DFT results

| crystal | symmetry | functional | result |
|---|---|---|---|
| monoclinic HfAs8O18 | C2/c | DFT (r2SCAN) | mean Bader charge (Hf) 2.85 e; mean Bader charge (As) 2.39 e; mean Bader charge (O) -1.22 e |
| CoIr2 | Cmcm | DFT (r2SCAN) | mean Bader charge (Co) 0.49 e; mean Bader charge (Ir) -0.25 e |
| Sr2CoO4 | I4/mmm | r2SCAN+U | mean Bader charge (Sr) 1.60 e; mean Bader charge (Co) 1.75 e; mean Bader charge (O) -1.24 e |
| monoclinic La4Ir2Ag5 | P2/m | DFT (r2SCAN) | mean Bader charge (La) 1.45 e; mean Bader charge (Ir) -1.44 e; mean Bader charge (Ag) -0.58 e |
| monoclinic Sn4AsTe2S | P2/m | r2SCAN+rVV10 | mean Bader charge (Sn) 0.78 e; mean Bader charge (As) -0.81 e; mean Bader charge (Te) -0.65 e; mean Bader charge (S) -1.01 e |
| C13H8Cu2N3O4 | Cc | r2SCAN+rVV10 | mean Bader charge (Cu) 0.96 e; mean Bader charge (C) 0.49 e; mean Bader charge (O) -1.24 e; mean Bader charge (N) -1.37 e; mean Bader charge (H) 0.11 e |
| rhombohedral Sr2Pd3In | R-3m | DFT (r2SCAN) | mean Bader charge (Sr) 1.30 e; mean Bader charge (Pd) -0.85 e; mean Bader charge (In) -0.04 e |
| CeTeCl | P4/nmm | r2SCAN+rVV10 | mean Bader charge (Ce) 1.84 e; mean Bader charge (Te) -1.08 e; mean Bader charge (Cl) -0.76 e |